Calculated properties

Fe3InGe2 [P6/mmm] | r²SCAN | unit cell volume: 93.30 Å³ | number of atoms in the cell: 6
TlNO3 [R3m] | HSE06 | cell volume (hexagonal axes): 276.4 Å³ | number of formula units Z: 3
orthorhombic Hf₄Mn₅V₃ [No. 38] | r²SCAN | volume of the conventional unit cell (Z = 2): 377.3 Å³
monoclinic CaIP [No. 11] | rev-vdW-DF2 | volume of the conventional unit cell: 164.0 Å³ | number of atoms in the cell: 6
As2O2Te [I4/mmm] | PBEsol | conventional cell volume (Z = 2): 154.5 Å³
Hf3RhB5 [Cmcm] | r²SCAN | unit cell volume (36 atoms): 395.3 Å³
layered LiRhO2 [R-3m] | PBE | volume of the unit cell (hexagonal axes): 118.7 Å³ | number of atoms in the cell: 12
ZrSi2N4 [Pm] | PBE | unit-cell volume (14 atoms): 174.0 Å³
tetragonal Ga₄Sc₅Zn [No. 123] | r²SCAN | unit cell volume: 185.6 Å³ | number of atoms in the cell: 10 | volume per atom: 18.56 Å³
orthorhombic Al₂OTe₂ [No. 44] | PET-MAD-S 1.6+D3(BJ) (machine-learned potential) (remark: doubtful: it relaxed to a cell whose proportions differ from the given one's by over 8%) | unit cell volume: 266.6 Å³ | number of atoms in the cell: 10 | volume per atom: 26.66 Å³
orthorhombic CLiMnO₄ [No. 62] | PBE+U | conventional cell volume: 333.8 Å³ | number of formula units Z: 4 | volume per atom: 11.92 Å³
body-centered cubic Nb | PET-OMAD-S (machine-learned potential) | conventional cell volume (2 atoms): 35.08 Å³
orthorhombic Ag₄Tm₂Zn₃ [No. 69] | r²SCAN | volume of the unit cell: 648.4 Å³ | number of formula units Z: 4 | volume per atom: 18.01 Å³
monoclinic CsRbSeSiTe₂ [No. 12] | r2SCAN+rVV10 | cell volume: 952.8 Å³ | number of atoms in the cell: 24
monoclinic Cu₁₆MnO₃₂Y₇ [No. 5] | r2SCAN+U | unit cell volume: 1202 Å³ | number of atoms in the cell: 112
orthorhombic Na₂O [No. 62] | PET-OMAD-S (machine-learned potential) | volume of the unit cell (Z = 4): 159.1 Å³ | volume per atom: 13.26 Å³
hexagonal TeZn [No. 181] | AM05 | unit cell volume (Z = 3): 151.9 Å³ | volume per atom: 25.32 Å³
tetragonal Ba₃Ge₂₀In₃ [No. 131] | r²SCAN | cell volume V (Z = 2): 1349 Å³ | volume per atom: 25.95 Å³
monoclinic BaCa₂F₈Sr [No. 10] | PBEsol | unit-cell volume (12 atoms): 185.7 Å³
wurtzite InN [P63mc] | PBE+D3(BJ) | unit cell volume: 63.02 Å³ | number of formula units Z: 2
monoclinic AlSe₂Te₂V [No. 6] | PBE+D3(BJ) | unit-cell volume: 136.8 Å³ | number of atoms in the cell: 6
orthorhombic CrPt₂ [No. 71] | r²SCAN (remark: not the ground state; doubtful) | unit cell volume (6 atoms): 83.66 Å³ | volume per atom: 13.94 Å³
tetragonal Nb₂Sb₃Ta [No. 109] | MACE-MPA-0 (machine-learned potential) | conventional cell volume (24 atoms): 516.5 Å³
orthorhombic CuGeO₃ [No. 51] | r2SCAN+rVV10 | conventional cell volume: 116.9 Å³ | number of formula units Z: 2
monoclinic As₅Nb₃Ta₂ [No. 12] | PBEsol | volume of the conventional unit cell (20 atoms): 366.7 Å³
NiAs-type NiSe | MACE-MPA-0 (machine-learned potential) | cell volume: 62.36 Å³ | number of formula units Z: 2
IrAl2 [Fm-3m] | PBEsol | volume of the unit cell: 199.7 Å³ | number of formula units Z: 4 | volume per atom: 16.64 Å³
tetragonal Cl₂GeO₂Sn [No. 99] | rev-vdW-DF2 | conventional cell volume: 100.7 Å³ | number of formula units Z: 1 | volume per atom: 16.78 Å³
rhombohedral NiRhSr₂ [No. 160] | r²SCAN | conventional cell volume (hexagonal axes, 12 atoms): 369.1 Å³ | volume per atom: 30.76 Å³
rhombohedral CdIn₄Sb₄Se [No. 160] | r²SCAN | unit-cell volume (hexagonal axes): 1023 Å³ | number of atoms in the cell: 30
tetragonal FeRhZr₂ [No. 123] | r²SCAN | unit cell volume: 68.44 Å³ | number of formula units Z: 1
trigonal Al₄C₃NV₈ [No. 164] | r²SCAN | cell volume: 187.8 Å³ | number of atoms in the cell: 16